* AlCdCl4 (P-1, No. 2): r2SCAN+rVV10 shear modulus 6.1 GPa, Young's modulus 15.4 GPa, Poisson ratio 0.27, density 2.92 g/cm³, hydrostatic bulk modulus 11.2 GPa, universal anisotropy index 0.81
* Pt8V (I4/mmm, No. 139): r2SCAN shear modulus 89.0 GPa, Young's modulus 241 GPa, Poisson ratio 0.35, density 19.9 g/cm³, hydrostatic bulk modulus 273 GPa, universal anisotropy index 0.31
* SrIr2Zn2B (P4/mmm): r2SCAN shear modulus 82.7 GPa, Young's modulus 205 GPa, Poisson ratio 0.24, density 10.2 g/cm³, hydrostatic bulk modulus 123 GPa, universal anisotropy index 0.72
* CuHf2Ge4 (Cmcm, No. 63): PBEsol shear modulus 82 GPa, Young's modulus 202 GPa
* Ni2PtSi (I4/mcm): r2SCAN shear modulus 90.2 GPa, Young's modulus 240 GPa, Poisson ratio 0.33, density 11.8 g/cm³, hydrostatic bulk modulus 231 GPa, universal anisotropy index 0.24
* CaGeSi (R3m, No. 160): r2SCAN shear modulus 49.2 GPa, Young's modulus 117 GPa, Poisson ratio 0.19, density 3.37 g/cm³, hydrostatic bulk modulus 61.9 GPa, universal anisotropy index 0.07
* Bi2Yb (Cmcm, No. 63): r2SCAN+rVV10 shear modulus 21.1 GPa, Young's modulus 55.4 GPa, Poisson ratio 0.31, density 11.2 g/cm³, hydrostatic bulk modulus 48.5 GPa, universal anisotropy index 0.71
* La2Pd3AlSi4 (P-4m2): r2SCAN shear modulus 54.1 GPa, Young's modulus 141 GPa, Poisson ratio 0.31, density 6.61 g/cm³, hydrostatic bulk modulus 121 GPa, universal anisotropy index 0.33